We ran r2SCAN+U+rVV10 on orthorhombic BiFe3O6 (P2_12_12_1) and found that its D_calc is 6.69 g/cm³ and its energy relative to competing phases is 108 meV atom⁻¹.
When hexagonal W3Mo3C4 (P6_3cm) (spin polarisation off) is calculated with r2SCAN, the D_calc is 12.65 g/cm³, the crystal binding energy relative to isolated atoms is 7.11 eV/atom and the DOS at EF is 0.385 per eV per atom.
When tetragonal bismuth dioxide (P4_2/mnm) is calculated with r2SCAN, the D_calc is 8.70 g/cm³, the energy relative to competing phases is 96 meV atom⁻¹, the crystal binding energy relative to isolated atoms is 3.66 eV/atom and the DOS at EF is 0.35 per eV per atom.
We ran r2SCAN on W3Mo6MnCr2 (Imm2) and found that its D_calc is 12.18 g/cm³, its mean distance to the closest neighbouring atom is 2.661 Å, its unit-cell parameter a is 4.358 Å, its unit-cell parameter b is 13.06 Å, its lattice parameter c is 6.159 Å and its avg. distance from Cr to its 8 NNs is 2.665 Å.
When orthorhombic Cd3Be2Te5 (Imm2) is calculated with r2SCAN, the D_calc is 5.560 g/cm³, the mean distance to the closest neighbouring atom is 2.579 Å, the unit-cell parameter a is 4.326 Å, the unit-cell parameter b is 21.74 Å, the lattice parameter c is 6.309 Å and the average distance from the Te site to its first coordination shell is 2.496 Å.
When monoclinic Rb3TaSeTe3 (Cm) (ordered Cm structure with 53% unlike-atom pairs) is calculated with HSE06, the D_calc is 4.347 g/cm³ and the mean distance to the closest neighbouring atom is 2.867 Å.
When Fe4Pd2Pt3 (C2/m) is calculated with r2SCAN, the D_calc is 13.4 g/cm³.
We ran r2SCAN on orthorhombic Sr5GeP2 (Cmcm) (spin polarisation off) and found that its D_calc is 3.78 g/cm³, its crystal binding energy relative to isolated atoms is 3.46 eV/atom and its DOS at EF is 0.023 per eV per atom.